monoclinic VNi (P2<sub>1</sub>/m) by LDA -> D(E) averaged from about 0.2 eV below to about 0.2 eV above E<sub>F</sub> 1.194 states/eV per atom, average band velocity magnitude at E<sub>F</sub> 2.583 10⁵ m/s
trigonal ZrCo<sub>8</sub>Zn<sub>3</sub> (P3m1) by r2SCAN -> μ<sub>0M</sub> 0.96 T, spin polarization at E<sub>F</sub> -62 %
P6/mmm YCo<sub>5</sub>(0001) grown on R-3m Sb<sub>2</sub>Te<sub>3</sub>(0001) by r2SCAN+rVV10 (remark: this method failed a lab check: work of separation) -> ideal work of separation 2.11 J/m^2
C3H6LiO7P (P-1) by r2SCAN+rVV10 -> ratio of bulk modulus to shear modulus 1.61, v<sub>l</sub> 4.29 km/s, shear-wave speed c<sub>s</sub> 2.50 km/s, v<sub>m</sub> 2.78 km/s, T<sub>D</sub> 395 K, minimum phonon thermal conductivity 1.2 W/(m K)
Sr6MnO8 (Fm-3m) by r2SCAN+U -> V/N 17 Å^3/atom
rhombohedral LiRhS<sub>2</sub> (R-3m) by PET-MAD-S 1.6 (machine-learned potential) (remark: without LO-TO splitting) -> highest phonon wavenumber at q = 0 (without LO–TO splitting) 326 cm⁻¹
orthorhombic BaCu(PO<sub>4</sub>)F (P2<sub>1</sub>2<sub>1</sub>2<sub>1</sub>), at 600 K by r2SCAN -> frequency at 50% cumulative lattice thermal conductivity 44 cm⁻¹, frequency at 90% cumulative lattice thermal conductivity 160 cm⁻¹
cubic Sr<sub>4</sub>Ag (Pm-3m) by r2SCAN -> absorption cross section per unit volume of a small sphere in water from 400 to 700 nm 70 μm²/μm³, absorption cross section per unit volume of a small sphere in water from 700 to 1350 nm 7.5 μm²/μm³
monoclinic CO<sub>2</sub> (Cc) by r2SCAN -> enthalpy of formation -0.9 eV atom⁻¹
SrPd5Te2 (Immm) by r2SCAN -> real part of the dielectric function at 633 nm -0.35, ε<sub>2</sub> at 633 nm 10
tetragonal HfNi<sub>2</sub>Si<sub>2</sub> (I4/mmm), -2% uniaxial strain along [001] by revTPSS -> D(E) averaged from about 0.2 eV below to about 0.2 eV above E<sub>F</sub> 0.483 states/eV per atom, strain energy per atom 2.821 meV atom⁻¹, uniaxial tensile stress (negative in compression) -3.392 GPa
cubic TaNb<sub>3</sub>C<sub>4</sub> (Pm-3m) by LDA -> theoretical electronic band gap 0.0 eV
orthorhombic CaSnO<sub>3</sub>, antisite Sn on the Ca sublattice (Sn<sub>Ca</sub>) by HSE06 (remark: further charges may be stable) -> (+2/0) charge transition level above the VBM 3.17 eV, (+2/0) charge transition level below the CBM 1.02 eV
SnGe2 (P-3m1), +1% biaxial strain in the (0001) plane by r2SCAN+SOC -> D(E) averaged from about 0.2 eV below to about 0.2 eV above E<sub>F</sub> 0.037 states/eV per atom, strain energy per atom 2.232 meV atom⁻¹, average in-plane normal stress (+ tensile, − compressive) 1.315 GPa
tetragonal SrO<sub>2</sub> (I4/mmm) by HSEsol -> theoretical lowest direct bandgap 4.34 eV
3R beta-CuSCN (R3m), O on N's site by r2SCAN with HSE06 band edges -> (0/-1) charge transition level above the VBM 1.39 eV, (0/-1) charge transition level below the CBM 2.03 eV
orthorhombic CrMnP<sub>2</sub> (Pmc2<sub>1</sub>) by r2SCAN -> shortest Mn–P bond length 2.36 Å, shortest Cr–P bond length 2.39 Å
(100)-oriented pyrite-type MnTe<sub>2</sub> surface, top layer Te, then Mn by r2SCAN+rVV10 -> surface energy σ 0.4 J/m^2
rhombohedral In<sub>2</sub>AlCrO<sub>6</sub> (R3) by r2SCAN+U -> In RMS displacement per axis at 0 K 0.032 Å, Al RMS displacement per axis at 0 K 0.043 Å, Cr RMS displacement per axis at 0 K 0.035 Å, O RMS displacement per axis at 0 K 0.051 Å
(100)-oriented tetragonal SrTiO<sub>3</sub> surface (P4mm), top layer SrO, then TiO<sub>2</sub>, from the bulk band edges by HSE06 -> surface electron affinity (EA) 1.0 eV; vs experiment: SrTiO3 (Pm-3m): surface electron affinity 3.9 eV
P4/nmm ZrS(001) grown on P2<sub>1</sub>/m V<sub>2</sub>O<sub>5</sub>(001) by r2SCAN+rVV10 (remark: this method failed a lab check: work of separation) -> ideal work of separation 1.49 J/m^2
hexagonal Nd<sub>5</sub>Sb<sub>3</sub> (P6<sub>3</sub>/mcm) by r2SCAN+rVV10 -> mean Nd Bader volume 25.3 Å^3, mean Sb Bader volume 38.3 Å^3
tetragonal NaLiBaGeS<sub>4</sub> (I-4) by r2SCAN -> energy above hull (E<sub>hull</sub>) 0.0 meV atom⁻¹, cohesive energy (E<sub>coh</sub>) 3.98 eV atom⁻¹, ρ<sub>calc</sub> 3.22 g/cm³
tetragonal Sc<sub>2</sub>VRh<sub>5</sub>B<sub>2</sub> (P4/mbm) by r2SCAN -> V/N 13 Å^3/atom